r2SCAN+rVV10 gives monoclinic C$_{18}$H$_{11}$F (P2$_1$) a m*$_{DOS}$ (electrons) of 8.4 m_e, a N$_C$ (300 K) of 6.1e+20 per cm³, an energy separation between the two lowest conduction bands of 0.00 eV, a hole effective mass m$_h$* of 7.1 m_e, a hole DOS effective mass of 10 m_e and a valence-band effective DOS at 300 K of 7.9e+20 per cm³.

r2SCAN+rVV10 gives triclinic C$_{14}$H$_8$CuF$_4$N$_4$O$_4$ (P$\bar{1}$) a m*$_{DOS}$ (electrons) of 8.9 m_e, a N$_C$ (300 K) of 6.6e+20 per cm³, a spacing of the two lowest conduction bands in the spin channel of the CBM of 1.17 eV, an energy separation to the opposite-spin conduction band minimum of 1.23 eV, a hole effective mass m$_h$* of 10 m_e and a hole DOS effective mass of 9.0 m_e.

r2SCAN+U predicts that monoclinic Cr$_2$Ba$_3$O$_8$ (C2) has a m*$_{DOS}$ (electrons) of 11 m_e, a N$_C$ (300 K) of 9.5e+20 per cm³, a spacing of the two lowest conduction bands in the spin channel of the CBM of 0.00 eV, an energy separation to the opposite-spin conduction band minimum of 0.81 eV, a hole effective mass m$_h$* of 7.3 m_e and a hole DOS effective mass of 5.4 m_e.

r2SCAN+rVV10 predicts that rhombohedral LaKTe$_2$ (R$\bar{3}$m) has a m*$_{DOS}$ (electrons) of 1.5 m_e, a N$_C$ (300 K) of 4.4e+19 per cm³, an energy separation between the two lowest conduction bands of 0.89 eV, a hole effective mass m$_h$* of 0.81 m_e, a hole DOS effective mass of 1.4 m_e and a valence-band effective DOS at 300 K of 4.3e+19 per cm³.

r2SCAN predicts that orthorhombic Be$_2$RbAsH$_2$ (Cmcm) has a m*$_{DOS}$ (electrons) of 0.67 m_e, a N$_C$ (300 K) of 1.4e+19 per cm³, an energy separation between the two lowest conduction bands of 0.86 eV, a hole effective mass m$_h$* of 1.1 m_e, a hole DOS effective mass of 1.3 m_e and a valence-band effective DOS at 300 K of 3.8e+19 per cm³.

r2SCAN predicts that cubic HfS$_2$ (Fd$\bar{3}$m) has a m*$_{DOS}$ (electrons) of 0.57 m_e, a N$_C$ (300 K) of 1.1e+19 per cm³, an energy separation between the two lowest conduction bands of 0.00 eV, a hole effective mass m$_h$* of 0.94 m_e, a hole DOS effective mass of 2.1 m_e and a valence-band effective DOS at 300 K of 7.9e+19 per cm³.

r2SCAN gives trigonal TiHf$_2$Ba$_3$O$_9$ (P$\bar{3}$m1) a m*$_{DOS}$ (electrons) of 2.8 m_e, a N$_C$ (300 K) of 1.1e+20 per cm³, an energy separation between the two lowest conduction bands of 0.00 eV, a hole effective mass m$_h$* of 2.1 m_e, a hole DOS effective mass of 6.5 m_e and a valence-band effective DOS at 300 K of 4.2e+20 per cm³.

r2SCAN predicts that monoclinic Al$_3$NaRb$_2$F$_{12}$ (P2$_1$/m) has a m*$_{DOS}$ (electrons) of 0.54 m_e, a N$_C$ (300 K) of 9.9e+18 per cm³, an energy separation between the two lowest conduction bands of 1.46 eV, a hole effective mass m$_h$* of 29 m_e, a hole DOS effective mass of 22 m_e and a valence-band effective DOS at 300 K of 2.6e+21 per cm³.

r2SCAN predicts that HgZnS2 (Pna21) has a m*$_{DOS}$ (electrons) of 0.13 m_e, a N$_C$ (300 K) of 1.1e+18 per cm³, an energy separation between the two lowest conduction bands of 1.15 eV, a hole effective mass m$_h$* of 1.0 m_e, a hole DOS effective mass of 1.5 m_e and a valence-band effective DOS at 300 K of 4.4e+19 per cm³.

r2SCAN+rVV10 gives LaAuTe2 (Pm) a m*$_{DOS}$ (electrons) of 1.1 m_e, a N$_C$ (300 K) of 2.7e+19 per cm³, an energy separation between the two lowest conduction bands of 1.00 eV, a hole effective mass m$_h$* of 0.80 m_e, a hole DOS effective mass of 1.6 m_e and a valence-band effective DOS at 300 K of 5e+19 per cm³.

r2SCAN gives CuMg3O4 (Cmmm) a m*$_{DOS}$ (electrons) of 1.8 m_e, a N$_C$ (300 K) of 5.9e+19 per cm³, a spacing of the two lowest conduction bands in the spin channel of the CBM of 2.72 eV, a hole effective mass m$_h$* of 1.8 m_e, a hole DOS effective mass of 3.8 m_e and a valence-band effective DOS at 300 K of 1.8e+20 per cm³.

r2SCAN+rVV10 gives monoclinic Ac2NSBr (C2/m, monoclinic) a m*$_{DOS}$ (electrons) of 0.53 m_e, a N$_C$ (300 K) of 9.6e+18 per cm³, an energy separation between the two lowest conduction bands of 1.06 eV, a hole effective mass m$_h$* of 2.1 m_e, a hole DOS effective mass of 5.2 m_e and a valence-band effective DOS at 300 K of 3e+20 per cm³.

r2SCAN predicts that monoclinic Al$_2$(HPO$_3$)$_3$·4H$_2$O (P2$_1$) has a m*$_{DOS}$ (electrons) of 2.5 m_e, a N$_C$ (300 K) of 9.9e+19 per cm³, an energy separation between the two lowest conduction bands of 0.51 eV, a hole effective mass m$_h$* of 17 m_e, a hole DOS effective mass of 13 m_e and a valence-band effective DOS at 300 K of 1.2e+21 per cm³.

r2SCAN gives rhombohedral Sm(HCO$_2$)$_3$ (R3m) a m*$_{DOS}$ (electrons) of 2.1 m_e, a N$_C$ (300 K) of 7.5e+19 per cm³, an energy separation between the two lowest conduction bands of 0.00 eV, a hole effective mass m$_h$* of 2.2 m_e, a hole DOS effective mass of 15 m_e and a valence-band effective DOS at 300 K of 1.5e+21 per cm³.

r2SCAN+U predicts that rhombohedral Nb$_3$TiO$_6$ (R$\bar{3}$) has a m*$_{DOS}$ (electrons) of 7.0 m_e, a N$_C$ (300 K) of 4.7e+20 per cm³, an energy separation between the two lowest conduction bands of 0.35 eV, a hole effective mass m$_h$* of 3.0 m_e, a hole DOS effective mass of 4.5 m_e and a valence-band effective DOS at 300 K of 2.4e+20 per cm³.

r2SCAN+rVV10 gives monoclinic C$_{11}$H$_{16}$NO$_5$P (P2$_1$) a m*$_{DOS}$ (electrons) of 6.5 m_e, a N$_C$ (300 K) of 4.2e+20 per cm³, an energy separation between the two lowest conduction bands of 0.20 eV, a hole effective mass m$_h$* of 4.3 m_e, a hole DOS effective mass of 7.1 m_e and a valence-band effective DOS at 300 K of 4.7e+20 per cm³.